Crystal, Space group, Method, Result
In3Ir2MgCa2, "Cm, no. 8", r2SCAN meta-GGA, "resistivity × MFP, worst axis 67.1 ×10⁻¹⁶ Ω m²"
HfZrMoRh, P4mm, r2SCAN meta-GGA, "resistivity × MFP, worst axis 14.1 ×10⁻¹⁶ Ω m²"
Zn3Mo4Sc2C3, "C2/c, no. 15", r2SCAN meta-GGA, "resistivity × MFP, worst axis 41.9 ×10⁻¹⁶ Ω m²"
PdCuAu, Cmcm, r2SCAN meta-GGA, "resistivity × MFP, worst axis 12.7 ×10⁻¹⁶ Ω m²"
HfZr2Ni3PdAs4, Pm, r2SCAN meta-GGA, "resistivity × MFP, worst axis 204 ×10⁻¹⁶ Ω m²"
Sr2AuGeSi2, Fmmm, r2SCAN meta-GGA, "resistivity × MFP, worst axis 138 ×10⁻¹⁶ Ω m²"
ZrTaAlC, P-3m1, r2SCAN meta-GGA, "resistivity × MFP, worst axis 41.7 ×10⁻¹⁶ Ω m²"
In5Ni2Ca, "Immm, no. 71", r2SCAN meta-GGA, "resistivity × MFP, worst axis 23.5 ×10⁻¹⁶ Ω m²"
Au2AgSr5, "I4/mcm, no. 140", r2SCAN meta-GGA, "resistivity × MFP, worst axis 41.1 ×10⁻¹⁶ Ω m²"
ZnFe9Si2, "I4/mmm, no. 139", r2SCAN meta-GGA, "resistivity × MFP, worst axis 11.1 ×10⁻¹⁶ Ω m²; degree of transport spin polarisation 75 %"
BaRh5P3, Cmcm, r2SCAN meta-GGA, "resistivity × MFP, worst axis 39.7 ×10⁻¹⁶ Ω m²"
Au9Zr, "C2/m, no. 12", r2SCAN meta-GGA, "resistivity × MFP, worst axis 19.1 ×10⁻¹⁶ Ω m²"